First-principles data

When NbTa2Si6 (space group C222, #21) is calculated with r2SCAN, the unit cell volume is 260.3 Å³ and the number of atoms in the cell is 18.

When NiSiSe (space group Pca21, #29) is calculated with r2SCAN, the unit cell volume is 184.5 Å³ and the number of formula units Z is 4.

When ScRh3Al (space group C2/m, #12) is calculated with r2SCAN, the unit cell volume (20 atoms) is 290.8 Å³ and the volume per atom is 14.54 Å³.

When MgMo2O4 (space group Fd-3m, #227) is calculated with r2SCAN+U, the unit cell volume is 677.6 Å³ and the number of formula units Z is 8.

When K3Cr2P3S12 (space group P21/c, #14) is calculated with PBE+D3 (remark: it relaxed far from the starting structure), the unit cell volume (Z = 4) is 1999 Å³ and the volume per atom is 24.99 Å³.

We ran r2SCAN on Al2TeO6 (space group P-31m, #162) and found that its unit cell volume is 83.34 Å³ and its number of formula units Z is 1.

We ran PBEsol on AgAl3Sb2Te2 (space group P-4m2, #115) and found that its unit cell volume is 237.5 Å³, its number of formula units Z is 1 and its volume per atom is 29.69 Å³.

When rock-salt MgSe (space group Fm-3m) is calculated with PBEsol, the unit cell volume (8 atoms) is 161.7 Å³.

When K3AgPu2Se6 (space group C2/m, #12) is calculated with r2SCAN+rVV10, the unit cell volume (24 atoms) is 682.1 Å³ and the volume per atom is 28.42 Å³.

When In10Sn4Bi (space group I4/m, #87) is calculated with r2SCAN, the unit cell volume (30 atoms) is 936.1 Å³.

We ran r2SCAN on KBa3Ge4 (space group Imm2, #44) and found that its unit cell volume (Z = 2) is 525.0 Å³ and its volume per atom is 32.81 Å³.

When Cs2PdCdBr6 (space group I4/mmm) is calculated with PBEsol, the unit cell volume (20 atoms) is 642.5 Å³.

We ran MACE-MPA-0 (machine-learned potential) on EuTiO3 (space group I4/mcm) and found that its unit cell volume (Z = 4) is 243.6 Å³.

When Ti3Cr2PdGe3 (space group Amm2, #38) is calculated with r2SCAN, the unit cell volume is 274.5 Å³, the number of atoms in the cell is 18 and the volume per atom is 15.25 Å³.

We ran r2SCAN on CaCl2 (space group Fm-3m) and found that its unit cell volume is 301.0 Å³, its number of formula units Z is 4 and its volume per atom is 25.08 Å³.

We ran PBEsol on Hf2AlRu3 (space group P-3m1) and found that its unit cell volume is 92.18 Å³ and its number of atoms in the cell is 6.

We ran SCAN0 on BeMg3Se4 (space group I-42m, #121) and found that its unit cell volume is 372.8 Å³ and its number of formula units Z is 2.

When La3PtAg2In3 (space group P-62m, #189) is calculated with r2SCAN, the unit cell volume (9 atoms) is 227.8 Å³.

We ran r2SCAN on ZnIn2O4 (space group Cmcm, #63) and found that its unit cell volume (28 atoms) is 329.0 Å³.

When TaVC2 (space group R-3m) is calculated with PBE, the unit cell volume (hexagonal axes) is 122.2 Å³, the number of atoms in the cell is 12 and the volume per atom is 10.18 Å³.

When W2AgCuAl8 (space group P312, #149) is calculated with LDA, the unit cell volume is 178.3 Å³ and the number of formula units Z is 1.

We ran r2SCAN+rVV10 on Po2S3 (space group Pnma) and found that its unit cell volume is 571.0 Å³ and its number of atoms in the cell is 20.

When TaNbN2 (space group P4/mmm, #123) is calculated with LDA, the unit cell volume is 40.88 Å³ and the number of formula units Z is 1.

We ran PET-OMat-S (machine-learned potential) on ordered HgS0.5Se0.5 (space group R-3m, #166) and found that its unit cell volume (hexagonal axes) is 277.0 Å³ and its number of atoms in the cell is 12.